Simulation summary

HISS+SOC gives AuBiInNi3 [P-6m2, no. 187] a unit cell volume of 96.46 Å³ and a number of formula units Z of 1.
PET-OMAD-S (machine-learned potential) gives MoTaW2 [Immm, no. 71] a volume of the conventional unit cell (Z = 2) of 128.1 Å³ and a volume per atom of 16.01 Å³.
PBE gives B3CSmV [Pbam, no. 55] a conventional cell volume (Z = 4) of 241.7 Å³ and a volume per atom of 10.07 Å³.
WC gives GePtSTe [R3m, no. 160] a volume of the unit cell (hexagonal axes, 12 atoms) of 236.3 Å³.
rVV10 predicts that MoSe4Ta [P-6m2, no. 187] has a volume of the conventional unit cell (6 atoms) of 132.9 Å³.
PBEsol gives Rb2Li3InS4 [P4222] a volume of the conventional unit cell of 1822 Å³ and a number of atoms in the cell of 80.
r²SCAN gives ordered In0.5Al0.5P0.75As0.25 [R3m, no. 160] a unit cell volume (hexagonal axes, 24 atoms) of 566.7 Å³.
r2SCAN+D3(BJ) predicts that CInVZr [P-3m1, no. 164] has a unit cell volume (8 atoms) of 125.4 Å³.
r2SCAN+rVV10 gives chloropyromorphite (lead chloride phosphate) a unit cell volume (Z = 2) of 625.0 Å³.
r²SCAN predicts that MoN3Ta2 [P-6m2, no. 187] has a unit cell volume of 63.37 Å³ and a number of atoms in the cell of 6.
LDA gives SrAg2SnSe4 [I-42m] a conventional cell volume (16 atoms) of 405.4 Å³ and a volume per atom of 25.33 Å³.
LDA predicts that BaSrTa2O6 [P4/mmm] has a volume of the conventional unit cell (10 atoms) of 129.5 Å³ and a volume per atom of 12.95 Å³.
HSE06 gives ZrTiMoN3 [Imm2] a cell volume (12 atoms) of 123.9 Å³.
PET-OMAD-S (machine-learned potential) predicts that TaW3 [Immm, no. 71] has a unit-cell volume of 129.0 Å³ and a number of formula units Z of 2.
PET-MAD-S 1.6 (machine-learned potential) predicts that As5Cu4Y2 [I4/mmm, no. 139] has a cell volume V of 389.4 Å³ and a number of formula units Z of 2.
r2SCAN+U predicts that AgBr8NpTl2 [P2/m, no. 10] has a unit cell volume of 427.2 Å³, a number of formula units Z of 1 and a volume per atom of 35.60 Å³.